DFT results

CaSeO3 [P21/c] by r2SCAN => total (electronic + ionic) dielectric constant 9
tetragonal Hg2Se4Si [No. 82] by PBEsol (remark: doubtful) => total (electronic + ionic) dielectric constant 17
Fe2(HPO3)F2 [Pnma] by r2SCAN+U and HSE06 => total (electronic + ionic) dielectric constant 7
hexagonal LaNb3O6 [No. 182] by r2SCAN => total (electronic + ionic) dielectric constant 14
LaBiO2Te [I4mm] by r2SCAN => total (electronic + ionic) dielectric constant 89
Zn3S2Se [R3m] by PBEsol => total (electronic + ionic) dielectric constant 9
tetragonal CLi2N2 [No. 139], (001) in-plane biaxial strain of -0.5% by LDA => total (electronic + ionic) dielectric constant 5
27R-CSi by r2SCAN => total (electronic + ionic) dielectric constant 10; vs lab value: CSi (phase not stated): static permittivity 9.72 (300 K)
monoclinic Al2K2S3Se [No. 8] by PBEsol => total (electronic + ionic) dielectric constant 11
monoclinic GeLi2S2Se2Zn [No. 5] by r2SCAN => total (electronic + ionic) dielectric constant 8
orthorhombic AsBaMgPSr [No. 36] by r2SCAN => total (electronic + ionic) dielectric constant 15
tetragonal GeMgN2 [No. 122] by r2SCAN => total (electronic + ionic) dielectric constant 9